Task: estimate the HSE12 result for Ta₃Ga₄ (Immm, #71).
Answer: unit-cell volume 226.0 Å³ and number of atoms in the cell 14

Task: estimate the DFT-PBEsol result for CrZr₃₁N₃₂ (Pm3̄m, #221).
Answer: conventional cell volume 748.8 Å³ and number of formula units Z 1

Task: estimate the DFT (LDA) result for Cd₃Zn₃S₅Se (P3m1, #156).
Answer: conventional cell volume 263.4 Å³ and number of formula units Z 1

Task: estimate the DFT-r2SCAN result for Ni₃RhSi₂ (Pmc2₁, #26).
Answer: unit cell volume 137.6 Å³ and number of formula units Z 2

Q: What does DFT-r2SCAN give for Hf₂W₇ (P3̄m1, #164)?
A: The conventional cell volume (Z = 1) is 150.9 Å³.

Task: estimate the DFT-r2SCAN result for RhB (P6̄m2, #187).
Answer: unit cell volume 20.75 Å³, number of atoms in the cell 2 and volume per atom 10.38 Å³

Q: What does optB88-vdW give for Rb4ClBr3 (Pm-3m)?
A: The conventional cell volume is 313.1 Å³ and the number of formula units Z is 1.

Task: estimate the r2SCAN+SOC result for Nb₃Ag₂ (Fmmm, #69).
Answer: cell volume (20 atoms) 353.7 Å³ and volume per atom 17.69 Å³

Q: What does SevenNet-0 (machine-learned potential) give for ZrAuZn (Amm2, #38)?
A: The unit cell volume (Z = 2) is 110.9 Å³.

Task: estimate the LAK result for NbVMo2 (F-43m).
Answer: unit cell volume 261.7 Å³, number of atoms in the cell 16 and volume per atom 16.35 Å³

Q: What does PET-MAD-S 1.6 (machine-learned potential) give for CuPt-ordered Ga₂AsSb (R3m, #160)?
A: The volume of the unit cell (hexagonal axes) is 310.0 Å³, the number of formula units Z is 3 and the volume per atom is 25.84 Å³.

Q: What does DFT-HSE06 give for Mg₄PtPdGe₂ (P6̄m2, #187)?
A: The unit cell volume (Z = 1) is 141.3 Å³.

Q: What does DFT-r2SCAN give for ZrCu₂Zn (Fm3̄m, #225)?
A: The conventional cell volume (Z = 4) is 233.8 Å³.

Task: estimate the DFT-r2SCAN result for YRu (Pm3̄m, #221).
Answer: cell volume V (2 atoms) 39.00 Å³

Q: What does PET-OMAD-S (machine-learned potential) give for MoV2 (Fd-3m)?
A: The unit cell volume (Z = 8) is 330.6 Å³.

Q: What does DFT-PBE give for LaBeZrN3 (Cmcm)?
A: The unit-cell volume is 304.3 Å³ and the number of formula units Z is 4.

Q: What does DFT-r2SCAN give for SrCuIn₅ (Cm, #8)?
A: The cell volume V (126 atoms) is 3222 Å³ and the volume per atom is 25.57 Å³.

Task: estimate the DFT-PBEsol result for Pb₄Te₃S (Pm3̄m, #221).
Answer: unit cell volume 252.5 Å³ and number of formula units Z 1

Q: What does DFT-r2SCAN give for RhNb₂O₆ (P4₂/mnm, #136)?
A: The unit cell volume (Z = 2) is 206.6 Å³.

Q: What does r2SCAN+rVV10 give for Bi3Po4 (R-3m)?
A: The volume of the unit cell (hexagonal axes, 21 atoms) is 764.8 Å³.

Task: estimate the r2SCAN+U result for NaNi₂CoF₈ (Cmmm, #65).
Answer: unit cell volume (Z = 2) 279.1 Å³

Q: What does HSE06+D3 give for C₁₀H₈As₃O₆V (C2, #5) (remark: doubtful: it relaxed to a cell whose proportions differ from the given one's by over 8%)?
A: The unit cell volume (56 atoms) is 749.1 Å³ and the volume per atom is 13.38 Å³.

Task: estimate the PET-OMat-S (machine-learned potential) result for Al₃AsSb₂ (P3m1, #156).
Answer: unit cell volume (6 atoms) 167.7 Å³ and volume per atom 27.95 Å³

Q: What does DFT-PBEsol give for Lu2AlAs3 (P-6m2)?
A: The volume of the conventional unit cell (6 atoms) is 128.1 Å³ and the volume per atom is 21.34 Å³.